First-principles data

We ran r2SCAN+rVV10 on rhombohedral Ca4MgSe5 (R-3m, No. 166) (calculated at 600 K) and found that its intragranular κ_lat along the a axis (grain size 100 nm) is 2.7 W/m·K, its intragrain lattice thermal conductivity along b for a grain size of 100 nm is 2.7 W/m·K and its lattice thermal conductivity along the c axis within a single 100 nm grain is 2.8 W/m·K.
When cubic Cu4ZnIn (F-43m, No. 216) is calculated with r2SCAN, the interband ε2 at 3 eV is 9.8 and the interband ε2 at 5 eV is 5.5.
When HfRh3 (Pm-3m) is calculated with r2SCAN, the ħω_p is 6.05 eV, the square root of the mean-square Fermi velocity is 5.13 ×10⁵ m/s and the electrical resistivity times electron MFP is 7.43 ×10⁻¹⁶ Ω m².
We ran r2SCAN on orthorhombic Ba2In6BiSb (Amm2, No. 38) and found that its lowest zone-center optical phonon frequency (negative if imaginary) is 18.79 cm⁻¹.
We ran r2SCAN+rVV10 on Cs3PSe4 (Pnma) and found that its Pugh's ratio B/G is 2.78, its longitudinal acoustic velocity is 2.42 km/s, its transverse wave speed cT is 1.19 km/s, its average sound velocity is 1.34 km/s, its θ_Debye is 120 K and its minimum lattice thermal conductivity is 0.24 W/m·K.
We ran r2SCAN+rVV10 with HSE06 band edges on P-3m1 Ge2Sb2Te5(0001) on P63/mmc MoSe2(0001) and found that its valence band offset Ev(Ge2Sb2Te5) − Ev(MoSe2) is 0.538 eV and its conduction band offset Ec(Ge2Sb2Te5) − Ec(MoSe2) is -0.531 eV.
When neutral Te on the Sn site (Te(Sn)) (next to 5 Se and 1 Te) in monoclinic Sn2Se3Te (Pm, No. 6) (24-atom host supercell, chemical potentials taken from the elemental phases) is calculated with r2SCAN+D3(BJ)-ATM, the formation energy is 1.2 eV.
When orthorhombic Sr2Pt2Ga (Immm, No. 71) is calculated with r2SCAN, the reflectance (λ = 450 nm) is 43 %, the reflectance (λ = 550 nm) is 51 %, the reflectance (λ = 633 nm) is 51 % and the reflectance (λ = 650 nm) is 52 %.
When monoclinic MnRh2IrS8 (P2/m, No. 10) is calculated with r2SCAN, the Mn–S nearest-neighbor distance is 2.25 Å, the Ir–S nearest-neighbor distance is 2.34 Å and the Rh–S nearest-neighbor distance is 2.35 Å.
When monoclinic Sn2SeS (P21/m, No. 11) is calculated with HSE06, the ε∞ is 13.3, the refractive index is 3.65, the optical anisotropy Δn is 0.243, the reflectivity below the band gap is 0.325 and the clamped-ion polarisability is 19.9 Å³ per formula unit.
When cubic In4SnSe4 (Pa-3, No. 205) is calculated with PBEsol, the hole conductivity effective mass (directional harmonic mean) is 0.298 m₀.
When NaLi2NpBr8 (P-1) is calculated with r2SCAN+U, the E_above_hull is 105 meV atom⁻¹ and the mass density is 4.01 g/cm³.
When tetragonal Zr2Ta3NbN2 (P4mm, No. 99) (+1.6% biaxial strain parallel to (001)) is calculated with r2SCAN, the a-axis length is 3.375 Å, the length of lattice vector c is 11.00 Å, the mass density is 11.22 g/cm³, the average nearest-neighbor distance is 2.295 Å, the smallest first-neighbour distance of niobium is 2.812 Å and the maximum distance from Nb to its first-shell neighbors is 2.898 Å.
We ran r2SCAN on tetragonal LaRhGeF (P4/nmm, No. 129) and found that its hyperbolic bandwidth is 0.22 eV and its absorptive part ε2 of the interband dielectric function averaged from 800 to 2500 nm is 11.
When orthorhombic cobalt arsenic sulfide (Pmn21, No. 31) is calculated with r2SCAN, the K0 is 141 GPa.
When SiGe3S4 (Cm) is calculated with HSE06+D3(BJ) (remark: doubtful), the theoretical band gap is 0.6 eV.
We ran r2SCAN on Cu5Te2Se2 (C2/m) and found that its Bader partial charge averaged over Cu sites is 0.34 e, its Bader partial charge averaged over Te sites is -0.25 e and its Bader partial charge averaged over Se sites is -0.61 e.
When Bi8GeV7O32 (P1) is calculated with HSE06, the theoretical band gap is 1.3 eV.
We ran PBE0 on A-type lanthanum(III) oxide and found that its isotropic shear modulus is 42.2 GPa, its E_iso is 114 GPa, its Poisson coefficient ν in the isotropic approximation is 0.346, its stiffness matrix element C11 is 216 GPa, its stiffness matrix element C12 is 127 GPa and its stiffness matrix element C13 is 84.0 GPa.
We ran PBEsol on tetragonal Ca4PbTeSe4 (I4/m, No. 87) and found that its hole conductivity effective mass (directional harmonic mean) is 0.185 m₀, its Hill-averaged shear modulus GH is 30.08 GPa, its Young's modulus (Voigt–Reuss–Hill average) is 75.11 GPa, its stiffness matrix element C11 is 105.7 GPa and its stiffness matrix element C12 is 28.28 GPa.
When Ni incorporated on the vanadium sublattice (Ni(V)) in triclinic Ag2VO2(AsO4) (P-1, No. 2) is calculated with r2SCAN with HSE06 band edges, the triple acceptor level (3−/2−) above Ev is 2.09 eV and the triple acceptor level (3−/2−) below Ec is 0.82 eV.
When trigonal CsNaNbF6 (P-31c, No. 163) is calculated with HSE06, the maximum absolute local magnetic moment on Nb (atomic-sphere integration) is 0.50 Bohr magnetons.
We ran r2SCAN on orthorhombic Sr4GaAl3 (Pmm2, No. 25) and found that its Bader partial charge averaged over Sr sites is 1.29 e, its Bader partial charge averaged over Ga sites is -1.92 e and its Bader partial charge averaged over Al sites is -1.08 e.
We ran r2SCAN on cubic yttrium monoxide (Fm-3m, No. 225) and found that its mass density is 6.32 g/cm³, its cohesive energy of the solid is 6.47 eV per atom and its DOS at EF is 0.391 per eV per atom.
We ran HSE06 on BaPb5ZrO8 (Immm) and found that its volume per atom is 18 A^3/atom.
We ran r2SCAN on YTa3N6 (Ia-3) and found that its K0 is 212 GPa.
When trigonal BaAs2O6 (P-31m, No. 162) is calculated with r2SCAN, the O 2p orbital occupancy per atom is 5.0 and the occupied O 2p band center relative to the valence band maximum is -2.09 eV.
We ran r2SCAN+rVV10 on Na3PbIn3Br8 (R-3m) and found that its Na-site Vzz is -0.088 ×10²¹ V/m², its sodium electric field gradient (EFG) asymmetry parameter is 0.27, its Na NQCC (absolute value) is 0.221 MHz, its highest Na NQR frequency is 0.112 MHz, its Pb-site Vzz is 1.89 ×10²¹ V/m² and its lead electric field gradient (EFG) asymmetry parameter is 0.00.
When YbRu2O6 (P-31m) is calculated with r2SCAN, the O NQCC (absolute value) is 3.78 MHz and the highest O NQR frequency is 1.11 MHz.
When orthorhombic RbFeSeS (Immm, No. 71) is calculated with r2SCAN+rVV10, the E(VB) − E(VB−1) in the spin channel of the valence-band maximum is 0.16 eV.
We ran PBEsol on rhombohedral MgCdZn2S4 (R3m, No. 160) and found that its static dielectric constant is 9.
We ran r2SCAN+rVV10 on monoclinic C5H9Cl5MoNO2 (P21, No. 4) and found that its saturation magnetization is 0.039 T.